First-principles data

Formula & Symmetry & System & Method & Result \\
\hline
L10 CoNi & P4/mmm & - & r2SCAN meta-GGA & heat capacity Cv at 50 K 6.6 J/(mol K); heat capacity Cv at 100 K 24.8 J/(mol K); heat capacity Cv at 200 K 41.0 J/(mol K); heat capacity Cv at 298 K 45.6 J/(mol K); heat capacity Cv at 600 K 48.8 J/(mol K); heat capacity Cv at 1000 K 49.4 J/(mol K) \\
Ca₂RuZn₆ & P3̄m1 & - & r2SCAN meta-GGA & E_hull 43 meV/atom; energy of cohesion 2.36 eV/atom; D(EF) 0.38 per eV per atom; band-structure Sommerfeld coefficient γ_band 8.01 mJ/(mol K²); calculated density 5.91 g cm⁻³ \\
Ta₄Co₇Ag & R3̄m & -2% uniaxial strain along [1-100] & PBEsol+DMFT & electronic heat capacity coefficient 49.74 mJ/(mol K²) \\
L12 VRh₃ & - & - & PBEsol+DMFT & electronic heat capacity coefficient 6.468 mJ/(mol K²) \\
Ac2CuO4 & I4/mmm & - & r2SCAN+U, harmonic, at constant volume & phonon heat capacity at 298 K in the harmonic approximation (r2SCAN+U) 151.9 J/(mol K) \\
BaLaIn4 & F-43m & - & r2SCAN meta-GGA & E_hull 90 meV/atom; energy of cohesion 3.17 eV/atom; D(EF) 0.48 per eV per atom; band-structure Sommerfeld coefficient γ_band 6.84 mJ/(mol K²); calculated density 7.03 g cm⁻³ \\
CaMg₂Ga & Cmcm & - & r2SCAN meta-GGA & E_hull 0.0 meV/atom; energy of cohesion 2.39 eV/atom; D(EF) 0.48 per eV per atom; band-structure Sommerfeld coefficient γ_band 4.52 mJ/(mol K²); calculated density 2.72 g cm⁻³ \\
LiAc₃Fe₂O₉ & P3̄m1 & - & r2SCAN+U & E_hull 29 meV/atom; D(EF) 0.08 per eV per atom; band-structure Sommerfeld coefficient γ_band 3.0 mJ/(mol K²); calculated density 8.62 g cm⁻³; formation energy with SOC -2.764 eV/atom \\
HoCd₂ & P6/mmm & - & r2SCAN meta-GGA & E_hull 0.0 meV/atom; D(EF) 0.64 per eV per atom; band-structure Sommerfeld coefficient γ_band 4.50 mJ/(mol K²); calculated density 9.08 g cm⁻³ \\
Li2RhOsO6 & R3 & - & r2SCAN meta-GGA & E_hull 31 meV/atom; energy of cohesion 4.79 eV/atom; D(EF) 0.30 per eV per atom; band-structure Sommerfeld coefficient γ_band 7.0 mJ/(mol K²); calculated density 6.95 g cm⁻³; formation energy with SOC -1.418 eV/atom \\
Ga₈Sb₇N & F4̄3m & - & r2SCAN+rVV10, harmonic, at constant volume & r²SCAN-calculated harmonic lattice heat capacity Cv at 298 K 376 J/(mol K) \\
Sr2CoTeO6 & P21/c & - & r2SCAN+U & heat capacity Cv at 50 K 37 J/(mol K); heat capacity Cv at 100 K 95 J/(mol K); heat capacity Cv at 200 K 165 J/(mol K); heat capacity Cv at 298 K 199 J/(mol K); heat capacity Cv at 600 K 234 J/(mol K); heat capacity Cv at 1000 K 244 J/(mol K) \\